Computed values

crystal; space group; system; functional; remark; result
SnInCu2S4; I-42m; -; r2SCAN meta-GGA; -; "occupied Sn 5s band center relative to the Fermi level -6.85 eV; Sn 5p orbital occupancy per atom 1.7; S 3p orbital occupancy per atom 4.7; occupied S 3p band center relative to the Fermi level -4.48 eV"
FePbTlBr5; C2/c; -; r2SCAN+U+rVV10; -; "mean Bader effective charge Q_B of Tl 0.73 e; mean Bader effective charge Q_B of Pb 1.21 e; mean Bader effective charge Q_B of Fe 1.21 e; mean Bader effective charge Q_B of Br -0.63 e"
PdCaBN; P4/nmm; +3% biaxial strain in the (110) plane, other dimensions held; r2SCAN meta-GGA; -; "average nearest-neighbor distance ⟨d_NN⟩ 1.888 Å; shortest bond length from B to its first coordination sphere 1.370 Å; distance from boron to the furthest atom in its first coordination sphere 1.370 Å"
IrCr8; I4/mmm; -; r2SCAN meta-GGA; -; magnetic moment per atom 0.00 μ_B/atom
V2NbS6; C2/m; -; r2SCAN+rVV10; -; "Bader volume averaged over Nb sites 11.7 Å³; Bader volume averaged over V sites 8.9 Å³; Bader volume averaged over S sites 23.6 Å³"
ZnPdDy; P-62m; -; r2SCAN meta-GGA; -; resistivity × MFP, worst axis 20.2 ×10⁻¹⁶ Ω m²
Ga5ScN6; P3m1; -; r2SCAN meta-GGA; doubtful: two programs disagree under PBEsol; c-axis phonon thermal conductivity κ_ph at room temperature 52.15 W/(m K)